formula, symmetry, system, theory, result
Sr2Ca6IrPt, Fm-3m, -, r2SCAN, energy above hull 52 meV/atom; cohesive energy 3.23 eV/atom; states at Fermi level 0.69 per eV per atom; unenhanced Sommerfeld coefficient 16.2 mJ/(mol K²); density 3.63 g/cm³; formation energy with spin-orbit coupling -0.317 eV/atom
tetragonal RuLi2O4, "P4_122, #91", -, r2SCAN, energy above hull 44 meV/atom; cohesive energy 4.49 eV/atom; states at Fermi level 0.18 per eV per atom; unenhanced Sommerfeld coefficient 2.94 mJ/(mol K²); density 4.10 g/cm³
monoclinic NbTi2Te4, "C2/m, #12", +0.75% (001) biaxial strain, PBEsol+DMFT, electronic heat capacity coefficient γ 34.006 mJ/(mol K²)
Co2Pt2Ni3, R-3m, "(11-20) surface, 3.9 Å film", PBEsol+DMFT, electronic heat capacity coefficient γ 239.26 mJ/(mol K²)
NbFeCoSi, F-43m, -, PBEsol+DMFT, electronic heat capacity coefficient γ 34.732 mJ/(mol K²)
monoclinic Ir2PtTe6, "C2/m, #12", -, r2SCAN+rVV10, energy above hull 66 meV/atom; cohesive energy 4.35 eV/atom; states at Fermi level 0.32 per eV per atom; unenhanced Sommerfeld coefficient 6.84 mJ/(mol K²); density 10.1 g/cm³; formation energy with spin-orbit coupling -0.293 eV/atom
orthorhombic Pt2PdBa2, "Immm, #71", -, r2SCAN, energy above hull 38 meV/atom; cohesive energy 4.69 eV/atom; states at Fermi level 0.28 per eV per atom; unenhanced Sommerfeld coefficient 3.25 mJ/(mol K²); density 10.16 g/cm³; formation energy with spin-orbit coupling -0.753 eV/atom
tetragonal CuNiAs, "P4/nmm, #129", -, PBEsol+DMFT, electronic heat capacity coefficient γ 5.097 mJ/(mol K²)
Nb4Ni, Fmmm, -, r2SCAN, energy above hull 59 meV/atom; cohesive energy 6.12 eV/atom; states at Fermi level 0.96 per eV per atom; unenhanced Sommerfeld coefficient 11.25 mJ/(mol K²); density 8.68 g/cm³
monoclinic Rb3BAs2, "C2/c, #15", -, r2SCAN+rVV10, vibrational entropy (50 K) 62.4 J/(mol K); vibrational entropy (100 K) 130.8 J/(mol K); vibrational entropy (200 K) 215.4 J/(mol K); vibrational entropy (298 K) 268.8 J/(mol K); vibrational entropy (600 K) 367.8 J/(mol K); vibrational entropy (1000 K) 442.8 J/(mol K)
monoclinic IrBa3LiO6, "C2/c, #15", -, r2SCAN, isochoric heat capacity (50 K) 55 J/(mol K); isochoric heat capacity (100 K) 122 J/(mol K); isochoric heat capacity (200 K) 198 J/(mol K); isochoric heat capacity (298 K) 232 J/(mol K); isochoric heat capacity (600 K) 262 J/(mol K); isochoric heat capacity (1000 K) 270 J/(mol K)
VCr3Mn2, Cm, -, r2SCAN, energy above hull 71 meV/atom; cohesive energy 3.61 eV/atom; states at Fermi level 0.79 per eV per atom; unenhanced Sommerfeld coefficient 11.10 mJ/(mol K²); density 6.51 g/cm³
ScCrMn, Amm2, -, r2SCAN, energy above hull 44 meV/atom; cohesive energy 3.61 eV/atom; states at Fermi level 0.78 per eV per atom; unenhanced Sommerfeld coefficient 5.49 mJ/(mol K²); density 4.79 g/cm³
trigonal Cu5Co3Ca, "P3m1, #156", -, "PET-OMat, harmonic, at constant volume, on a structure that the potential relaxed and DFT didn't", harmonic heat capacity at 298 K by a learned potential 212.4 J/(mol K)
tetragonal NpAs2, "P4/nmm, #129", -, r2SCAN, energy above hull 41 meV/atom; cohesive energy 4.29 eV/atom; states at Fermi level 0.39 per eV per atom; unenhanced Sommerfeld coefficient 2.76 mJ/(mol K²); density 9.74 g/cm³; formation energy with spin-orbit coupling -0.921 eV/atom
monoclinic Ba6P2SBr2, "C2/m, #12", -, r2SCAN+rVV10, energy above hull 26 meV/atom; cohesive energy 4.17 eV/atom; states at Fermi level 0.43 per eV per atom; unenhanced Sommerfeld coefficient 11.2 mJ/(mol K²); density 4.21 g/cm³